CuSnTeO6 (#15) by r²SCAN → splitting between the top valence band and the next same-spin band 0.00 eV
Na2Li2Zn2Se3S (#8) by r²SCAN → CBM effective mass 0.19 mₑ